According to DFT (r2SCAN), BaCu4Se3 (Cmcm) has a unit cell volume (Z = 4) of 639.4 Å³ and a volume per atom of 19.98 Å³.
According to DFT (LDA), NaCaBi (F-43m) has a cell volume (12 atoms) of 392.2 Å³ and a volume per atom of 32.68 Å³.
At the DFT (r2SCAN) level, Pt6Ti2B (Fm-3m) shows a volume of the unit cell of 530.9 Å³, a number of atoms in the cell of 36 and a volume per atom of 14.75 Å³.
At the r2SCAN+rVV10 level, Pb3BaF12 (Cm) shows a unit-cell volume (Z = 2) of 444.8 Å³.